Calculations on Ti2Pd2SiGe (P21/m) (2 + 2 superlattice) with AM05 (remark: doubtful: it includes the strain energy of another functional's geometry) yield an E$_{form}$ of -0.9 eV atom⁻¹.
With r2SCAN+U, we obtain for Na$_{2}$CoGa$_{2}$O$_{6}$ (#12) an electron density-of-states effective mass of 8.9 m_e, a conduction band effective density of states N$_{c}$ at room temperature of 6.6e+20 cm^-3, an E(next same-spin CB) − E(lowest CB) of 0.09 eV, a hole effective mass of 2.6 m_e, a DOS effective mass m*$_{DOS}$ (holes) of 3.4 m_e and an effective density of states for holes at room temperature of 1.6e+20 cm^-3.
Calculations on Bi2IrTi6 (P-62m) with r²SCAN yield an average Bader volume of Ti of 13.1 Å³, an average Bader volume of Ir of 29.0 Å³ and an average Bader volume of Bi of 31.8 Å³.
With r²SCAN, we obtain for CsTm(SeO3)Cl2 (P21/c) an electron density-of-states effective mass of 7.6 m_e, a conduction band effective density of states N$_{c}$ at room temperature of 5.3e+20 cm^-3 and a gap to the next-higher conduction band of 0.00 eV.
Calculations on Sr2Pd4InSi3 (P-4m2) with r²SCAN yield an incompressibility of 99 GPa.
With r²SCAN, we obtain for La$_{2}$Rh$_{6}$SnB (#166) a density of states at the Fermi energy of 0.63 per eV per atom.
With r²SCAN, we obtain for Hf$_{6}$AlP$_{2}$ (#189) an Im ε$_{inter}$ at ħω = 3 eV of 12 and an Im ε$_{inter}$ at ħω = 5 eV of 11.
Calculations on In$_{2}$GaAlN$_{4}$ (#38) with HSE yield a lattice parameter a of 3.314 Å, a lattice parameter b of 6.628 Å, a unit-cell edge length c of 9.482 Å, a mass density of 6.098 g cm⁻³, an average distance from each atom to its closest neighbor of 1.982 Å and a distance from gallium to the closest atom in its first coordination shell of 1.960 Å.
Calculations on a Ba$_{Rb}$ center in RbLiTe (#129) (1 in 16) with HSE (remark: doubtful) yield a total magnetic moment per cell of 1 μB.
Calculations on YZr2NiCu2Al3 (Amm2) with r²SCAN yield a number of 3d electrons per copper atom in filled states of 9.6, an E$_{F}$-referenced center of mass of the occupied Cu 3d partial DOS of -3.45 eV, a number of 3p electrons per aluminum atom in filled states of 2.5 and an E$_{F}$-referenced center of mass of the occupied Al 3p partial DOS of -2.74 eV.
Calculations on In$_{3}$Ga$_{4}$SbAs$_{6}$ (#8) with GGA-PBEsol yield an E$_{form}$ of -0.2 eV atom⁻¹.
With r2SCAN with HSE06 band edges, we obtain for N on O's site in SrTiSiO5 (C2/c) (site 8f at 0.19 0.43 0.9) (remark: further charges may be stable) a photoluminescence linewidth at room temperature for recombination of a conduction-band electron with the defect in charge state 0 of 0.77 eV.
With r²SCAN, we obtain for bismuth iridate (#227) an incompressibility of 205 GPa.
Calculations on Ba$_{5}$AgBi$_{3}$ (#193) with HSE yield a calculated energy gap of 0.2 eV.
Calculations on LiCdZn$_{2}$F$_{8}$ (#12) with r²SCAN yield a number of 4d electrons per cadmium atom in filled states of 9.9, an E$_{F}$-referenced center of mass of the occupied Cd 4d partial DOS of -5.18 eV, a number of 3d electrons per zinc atom in filled states of 9.8, an E$_{F}$-referenced center of mass of the occupied Zn 3d partial DOS of -3.78 eV, a number of 2p electrons per fluorine atom in filled states of 5.7 and an E$_{F}$-referenced center of mass of the occupied F 2p partial DOS of -2.27 eV.
Calculations on La$_{8}$CoIr$_{2}$ (#12) with r²SCAN yield a mean atoms-in-molecules (AIM) charge on La of 0.79 e, a mean atoms-in-molecules (AIM) charge on Co of -1.72 e and a mean atoms-in-molecules (AIM) charge on Ir of -2.29 e.
With r²SCAN, we obtain for Ca4LaZn5 (P4/mmm) a λ$_{dip}$ (reflectance) of 620 nm and a R at the reflectance dip of 55 %.
With r²SCAN, we obtain for LiV3O6(TeO3)2 (P-1) an energy above the ground-state hull of 0.0 meV/atom, a cohesive energy of the solid of 5.04 eV atom⁻¹, a mass density of 4.39 g cm⁻³ and an energy of formation including the spin-orbit interaction of -2.020 eV atom⁻¹.
Calculations on NaRhS$_{2}$ (#164) (+2% uniaxial strain along [11-20], other dimensions held) with SevenNet-0 (machine-learned potential) yield a strain energy per atom of 2.491 meV/atom and a σ$_{uniaxial}$ (tensile > 0) of 2.159 GPa.
With GGA-PBEsol, we obtain for Zr$_{2}$CrAg (#123) (-2% biaxial strain in the (001) plane) an electronic density of states near the Fermi level (within about 0.2 eV) of 0.979 states/eV per atom, an average v$_{F}$ of 3.034 10⁵ m/s and a mean in-plane stress (negative in compression) of -2.691 GPa.
With HSE, we obtain for KTmS$_{2}$ (#166) (remark: doubtful) a calculated energy gap of 3.0 eV.
Calculations on CsSrPuBr$_{6}$ (#163) with r2SCAN+U yield a first-neighbor distance r(Pu–Br) of 2.89 Å, a first-neighbor distance r(Sr–Br) of 3.05 Å and a first-neighbor distance r(Cs–Br) of 3.65 Å.
With GGA-PBEsol, we obtain for a neutral Va$_{Ru}$ center in Ru$_{2}$PtAl$_{3}$ (#65) (24-atom cell, from the pure elements) a formation energy of 2.0 eV.
With HSE06+D3(BJ), we obtain for a Cl$_{S}$ center in PdSeS (#156) (1 in 9) (remark: doubtful: it includes the strain energy of another functional's geometry) a substitution energy E$_{sub}$ of 0.1 eV.